DFT results

CaP2N4 (Cc) by r2SCAN meta-GGA => Kurtz–Perry effective second-harmonic generation coefficient dKP 3.61 pm/V, largest nonlinear optical coefficient d with fundamental and second harmonic polarised in the same direction 5.10 pm/V, Miller's delta 0.114 pm/V
Al2Fe6Y3 (Im-3m) by r2SCAN meta-GGA => Vzz(Y) 6.31 ×10²¹ V/m², EFG asymmetry parameter η at the Y site 0.00, Vzz(Fe) -4.81 ×10²¹ V/m², EFG asymmetry parameter η at the Fe site 0.07, Vzz(Al) 1.33 ×10²¹ V/m², EFG asymmetry parameter η at the Al site 0.00
NaBaBO3 (C2/m) by r2SCAN meta-GGA => ratio of bulk to shear moduli (K/G) 2.44, longitudinal sound velocity 4.99 km s⁻¹, shear wave velocity 2.57 km s⁻¹, mean sound velocity vm 2.88 km s⁻¹, T_Debye 360 K, minimum phonon thermal conductivity 1.0 W m-1 K-1
Os3Nb (Pm-3m) by r2SCAN meta-GGA => min. optical phonon freq. at Γ (imag. as negative) 121.2 cm-1
NbTe2 (Fmm2) by r²SCAN+rVV10 => ε′(633 nm) 13, ε2 at 633 nm 6.8
C14H28Li4O20 (P-1) by r²SCAN+rVV10 => electron effective mass mn* (density of states) 14 mₑ, electron effective density of states (Nc) at room temperature 1.3e+21 cm⁻³, energy difference between the first and second conduction bands 1.00 eV, hole effective mass mh* 12 mₑ, hole density-of-states effective mass 7.4 mₑ, NV (300 K) 5.1e+20 cm⁻³
Ba4Sb2O (P21/m) by HSE06 hybrid DFT => computed minimum direct band gap 1.49 eV, computed fundamental gap including spin–orbit effects 1.28 eV, computed SOC-corrected minimum direct gap 1.34 eV
CsBe2BO3F2 (R32) by r2SCAN meta-GGA => average on-site force constant of Cs 38 N/m, average on-site force constant of Be 283 N/m, average on-site force constant of B 679 N/m, average on-site force constant of O 415 N/m, average on-site force constant of F 122 N/m